First-principles data

ReTa<sub>3</sub>Se<sub>8</sub> in Imm2 by optPBE-vdW → DOS within ~0.4 eV of E<sub>F</sub> 0.389 states/eV per atom
LaNi4Ge in Cmmm by optB88-vdW → DOS within ~0.4 eV of E<sub>F</sub> 0.646 states/eV per atom
TaSe<sub>5</sub> in Cmcm, (100) in-plane biaxial strain of +1%, no out-of-plane cell relaxation by rVV10 → DOS within ~0.4 eV of E<sub>F</sub> 0.401 states/eV per atom, strain energy E<sub>s</sub> 1.084 meV atom⁻¹, average in-plane stress (tensile positive) 0.656 GPa
Zn<sub>5</sub>Au<sub>2</sub>Ir in C2/m, neutral B interstitial (B<sub>i</sub>), 32-atom host supercell by HSE → DOS within ~0.4 eV of E<sub>F</sub> 0.225 states/eV per atom
Cu<sub>2</sub>HfSi<sub>2</sub> in I4/mmm, substitutional Pb on the Si site (PbSi), 1 out of 10 by r²SCAN → DOS within ~0.4 eV of E<sub>F</sub> 0.281 states/eV per atom
TiSi<sub>3</sub>TaC<sub>5</sub> in P3m1, neutral Li interstitial (Li<sub>i</sub>), 40-atom host supercell by LDA → DOS within ~0.4 eV of E<sub>F</sub> 0.203 states/eV per atom
L12 Co<sub>3</sub>Ta in Pm-3m by r²SCAN → DOS within ~0.4 eV of E<sub>F</sub> 0.811 states/eV per atom
AuNi<sub>2</sub>Se<sub>3</sub> in P-3m1 by r²SCAN → DOS within ~0.4 eV of E<sub>F</sub> 0.336 states/eV per atom
Al<sub>7</sub>NiTi<sub>4</sub> in Immm by HSE → DOS within ~0.4 eV of E<sub>F</sub> 0.362 states/eV per atom
Zr4RhCu3 in R-3m, neutral Zr vacancy (14-fold site), 32-atom cell by HSE → DOS within ~0.4 eV of E<sub>F</sub> 0.610 states/eV per atom
ZrIrP in P31m, Ru substituting for Ir, 1 in 9 by HSEsol → DOS within ~0.4 eV of E<sub>F</sub> 0.368 states/eV per atom
Al<sub>4</sub>NiY in P2<sub>1</sub>/m, neutral Y monovacancy (VY), 24-atom host supercell by v2-sregTM → DOS within ~0.4 eV of E<sub>F</sub> 0.341 states/eV per atom
RhMoNb<sub>14</sub> in P4/mmm, substitutional W on the Nb site (WNb) (site 1 of 5), 1 out of 28 by r²SCAN+SOC → DOS within ~0.4 eV of E<sub>F</sub> 0.993 states/eV per atom
alpha-SnO in P4/nmm by optB86b-vdW → DOS within ~0.4 eV of E<sub>F</sub> 0.048 states/eV per atom
Al<sub>3</sub>Rh in P4<sub>2</sub>/mnm, neutral Rh monovacancy (VRh), 32-atom host supercell by HSE → DOS within ~0.4 eV of E<sub>F</sub> 0.181 states/eV per atom
Mo<sub>3</sub>NbS<sub>4</sub>Se<sub>4</sub> in Cm by r²SCAN+D3(BJ) → DOS within ~0.4 eV of E<sub>F</sub> 0.295 states/eV per atom
MnFeSi4 in P4/mmm, Ge substituting for Si (next to 4 Mn and 1 Si), 1 in 36 by r²SCAN → DOS within ~0.4 eV of E<sub>F</sub> 0.335 states/eV per atom, spin polarization near the Fermi level -6.89 %, total spin magnetic moment of the cell 8.5 μ_B, maximum local spin moment 1.156 μ_B
Co<sub>12</sub>Zr<sub>2</sub>P<sub>7</sub> in P-6, substitutional B on the P site (BP) (site 1 of 3), 1 out of 14 by r²SCAN → DOS within ~0.4 eV of E<sub>F</sub> 0.375 states/eV per atom, total spin magnetic moment of the cell 20.14 μ_B, maximum local spin moment 1.492 μ_B
AgPd<sub>2</sub>RhMg<sub>4</sub> in R-3m, neutral Rh monovacancy (VRh), 32-atom host supercell by r²SCAN → DOS within ~0.4 eV of E<sub>F</sub> 0.382 states/eV per atom
C<sub>3</sub>Ge<sub>12</sub>Si in R3m by r²SCAN → DOS within ~0.4 eV of E<sub>F</sub> 0.083 states/eV per atom
La<sub>3</sub>GeSeS in C2 by HSE → DOS within ~0.4 eV of E<sub>F</sub> 0.282 states/eV per atom, La<sub>3</sub>GeSe<sub>2</sub>–La<sub>3</sub>GeS<sub>2</sub> mixing energy (Immm endmembers as reference) 4.500 meV atom⁻¹
In<sub>9</sub>Cu<sub>11</sub> in P2/m by r²SCAN → DOS within ~0.4 eV of E<sub>F</sub> 0.243 states/eV per atom
MoZr<sub>5</sub> in P-1 by r²SCAN → DOS within ~0.4 eV of E<sub>F</sub> 1.237 states/eV per atom
ZrPdCoSi<sub>2</sub> in F222 by HSE → DOS within ~0.4 eV of E<sub>F</sub> 0.390 states/eV per atom